DFT results

PBEsol+DMFT at 600 K with a fixed double counting gives hexagonal Cr1 Ru3 (space group P63/mmc, no. 194) (double counting: fixed, bands: pbesol, kelvin: 600) a smaller of the magnetic-ion shares of the valence and conduction band edge states in DMFT, taken as 0 when no gap exists or a wide band sets it of 0.00 %. r2SCAN+DMFT at 600 K with a fixed double counting predicts that tetragonal Ba1 Fe1 Ge2 Ru1 (space group I-4m2, no. 119) (double counting: fixed, bands: r2scan, kelvin: 600) has a smaller of the magnetic-ion shares of the valence and conduction band edge states in DMFT, taken as 0 when no gap exists or a wide band sets it of 0.00 %. PBEsol+DMFT at 600 K predicts that tetragonal Cu2 O4 Si1 (space group I41/amd, no. 141) (double counting: following, bands: pbesol, kelvin: 600) has a smaller of the magnetic-ion shares of the valence and conduction band edge states in DMFT, taken as 0 when no gap exists or a wide band sets it of 39 %. PBEsol+DMFT at 600 K with a fixed double counting predicts that orthorhombic Mn2 Ti1 (space group Cmcm, no. 63) (double counting: fixed, bands: pbesol, kelvin: 600) has a smaller of the magnetic-ion shares of the valence and conduction band edge states in DMFT, taken as 0 when no gap exists or a wide band sets it of 0.00 %. r2SCAN+DMFT at 600 K with a fixed double counting predicts that orthorhombic Cr1 Mo3 Pt1 Rh11 (space group Amm2, no. 38) (double counting: fixed, bands: r2scan, kelvin: 600) has a smaller of the magnetic-ion shares of the valence and conduction band edge states in DMFT, taken as 0 when no gap exists or a wide band sets it of 0.00 %. PBEsol+DMFT at 600 K with a fixed double counting gives rhombohedral Co2 Pd1 V1 (space group R-3m, no. 166) a smaller of the magnetic-ion shares of the valence and conduction band edge states in DMFT, taken as 0 when no gap exists or a wide band sets it of 0.00 %. r2SCAN+DMFT at 600 K with a fixed double counting predicts that tetragonal C2 Co2 La1 Y1 (space group P-4m2, no. 115) (double counting: fixed, bands: r2scan, kelvin: 600) has a smaller of the magnetic-ion shares of the valence and conduction band edge states in DMFT, taken as 0 when no gap exists or a wide band sets it of 0.00 %. r2SCAN+DMFT at 300 K gives LiMn4N4 (space group I4/m) (double counting: following, bands: r2scan, kelvin: 300) a smaller of the magnetic-ion shares of the valence and conduction band edge states in DMFT, taken as 0 when no gap exists or a wide band sets it of 0.00 %. PBEsol+DMFT at 600 K with a fixed double counting predicts that cubic C4 Ta1 Ti3 (space group Pm-3m, no. 221) has a smaller of the magnetic-ion shares of the valence and conduction band edge states in DMFT, taken as 0 when no gap exists or a wide band sets it of 0.00 %. r2SCAN+DMFT at 600 K with a fixed double counting predicts that hexagonal C3 Si1 V4 (space group P63/mmc, no. 194) has a smaller of the magnetic-ion shares of the valence and conduction band edge states in DMFT, taken as 0 when no gap exists or a wide band sets it of 0.00 %. r2SCAN+DMFT at 600 K with a fixed double counting predicts that hexagonal C2 Ca2 Cr1 N2 Ta1 (space group P63/mmc, no. 194) (double counting: fixed, bands: r2scan, kelvin: 600) has a smaller of the magnetic-ion shares of the valence and conduction band edge states in DMFT, taken as 0 when no gap exists or a wide band sets it of 0.00 %. r2SCAN+DMFT at 600 K gives rhombohedral La2 Na2 O12 Ti1 V3 (space group R32, no. 155) (double counting: following, bands: r2scan, kelvin: 600) a smaller of the magnetic-ion shares of the valence and conduction band edge states in DMFT, taken as 0 when no gap exists or a wide band sets it of 0.00 %. r2SCAN+DMFT at 600 K with a fixed double counting predicts that hexagonal Co1 Cr1 P1 (space group P-62m, no. 189) (double counting: fixed, bands: r2scan, kelvin: 600) has a smaller of the magnetic-ion shares of the valence and conduction band edge states in DMFT, taken as 0 when no gap exists or a wide band sets it of 0.00 %. PBEsol+DMFT at 600 K with a fixed double counting predicts that Re4Mn (space group R-3m) (double counting: fixed, bands: pbesol, kelvin: 600) has a smaller of the magnetic-ion shares of the valence and conduction band edge states in DMFT, taken as 0 when no gap exists or a wide band sets it of 0.00 %. r2SCAN+DMFT at 600 K predicts that tetragonal Co1 La1 N1 (space group P42/mmc, no. 131) (double counting: following, bands: r2scan, kelvin: 600) has a smaller of the magnetic-ion shares of the valence and conduction band edge states in DMFT, taken as 0 when no gap exists or a wide band sets it of 0.00 %. r2SCAN+DMFT at 600 K with a fixed double counting gives L12 FePt3 a smaller of the magnetic-ion shares of the valence and conduction band edge states in DMFT, taken as 0 when no gap exists or a wide band sets it of 0.00 % and an average long-lived magnetic moment of the Fe atoms from DMFT of 2.86 Bohr magnetons. PBEsol+DMFT at 600 K with a fixed double counting gives orthorhombic Fe9 Sn1 (space group Cmmm, no. 65) (double counting: fixed, bands: pbesol, kelvin: 600) a smaller of the magnetic-ion shares of the valence and conduction band edge states in DMFT, taken as 0 when no gap exists or a wide band sets it of 0.00 % and an average long-lived magnetic moment of the Fe atoms from DMFT of 1.88 Bohr magnetons. PBEsol+DMFT at 600 K gives CaTi2VN4 (space group P2/c) (double counting: following, kelvin: 600) a smaller of the magnetic-ion shares of the valence and conduction band edge states in DMFT, taken as 0 when no gap exists or a wide band sets it of 0.00 %. PBEsol+DMFT at 600 K with a fixed double counting predicts that hexagonal Co2 Cu3 Y1 (space group P6/mmm, no. 191) (double counting: fixed, bands: pbesol, kelvin: 600) has a smaller of the magnetic-ion shares of the valence and conduction band edge states in DMFT, taken as 0 when no gap exists or a wide band sets it of 0.00 %. r2SCAN+DMFT at 600 K with a fixed double counting gives TiGeSb (space group P4/nmm) a smaller of the magnetic-ion shares of the valence and conduction band edge states in DMFT, taken as 0 when no gap exists or a wide band sets it of 0.00 %. PBEsol+DMFT at 600 K with a fixed double counting predicts that L12 CoNi3 (space group Pm-3m) (double counting: fixed, bands: pbesol, kelvin: 600) has a smaller of the magnetic-ion shares of the valence and conduction band edge states in DMFT, taken as 0 when no gap exists or a wide band sets it of 0.00 %. r2SCAN+DMFT at 600 K gives orthorhombic Gd3 Mo1 O7 (space group P212121, no. 19) a smaller of the magnetic-ion shares of the valence and conduction band edge states in DMFT, taken as 0 when no gap exists or a wide band sets it of 72 %. r2SCAN+DMFT at 600 K with a fixed double counting predicts that orthorhombic Cr1 Gd1 Ni1 Si4 Sm1 (space group Pmmn, no. 59) (remark: 4f levels left out) has a smaller of the magnetic-ion shares of the valence and conduction band edge states in DMFT, taken as 0 when no gap exists or a wide band sets it of 0.00 %. PBEsol+DMFT at 600 K predicts that Sr2Ir3O8 (space group C2/m) has a smaller of the magnetic-ion shares of the valence and conduction band edge states in DMFT, taken as 0 when no gap exists or a wide band sets it of 0.00 %.